Compound & Space group & Theory & Result \\
\hline
TiW₃N₄ & Pm3̄m & HSE06 & calculated electronic band gap 0.0 eV \\
Sc₃RhCu₂ & P3̄m1 & r2SCAN & imaginary part of the interband dielectric function at 0.5 eV 79; imaginary part of the interband dielectric function at 0.75 eV 28; imaginary part of the interband dielectric function at 1 eV 16; imaginary part of the interband dielectric function at 1.25 eV 13; imaginary part of the interband dielectric function at 1.5 eV 9.2; imaginary part of the interband dielectric function at 2 eV 7.6 \\
vanadium(IV) oxide(B) & C2/m & PBEsol & ρ(300 K) 320 micro-ohm cm \\
K2CuMnCl6 & I4/mmm & r2SCAN+U shifted to the HSE06 gap & calculated blueshift of the absorption onset from the bandgap 0.28 eV; direct optical absorption onset E_onset at 10 μm⁻¹ 1.68 eV; coefficient of direct absorption for 589 nm light 30 per μm; theoretical maximum power conversion efficiency of a 0.5 μm thick solar cell from direct absorption 23.7 % \\
FeRu & P4/mmm & r2SCAN & magnetic moment per atom 0.0 μB per atom \\
LaMn₂AmO₆ & Pmc2₁ & r2SCAN+U & site-projected magnetic moment of Mn 3.35 μ_B; site-projected magnetic moment of Am -5.42 μ_B \\
RbKBr2 & R-3m & r2SCAN & frequency of the lowest Γ-point optical mode (negative values denote imaginary frequencies) 69.66 cm⁻¹; average high-frequency dielectric constant 2.428; direction-averaged n(0) 1.558; birefringence n_∥ − n_⊥ relative to the optic axis 0.002 \\
Ag₂InGaTe₄ & I4̄2m & r2SCAN+rVV10 & single-axis rms displacement u_rms (Ag, 0 K) 0.054 Å; single-axis rms displacement u_rms (In, 0 K) 0.044 Å; single-axis rms displacement u_rms (Ga, 0 K) 0.047 Å; single-axis rms displacement u_rms (Te, 0 K) 0.043 Å \\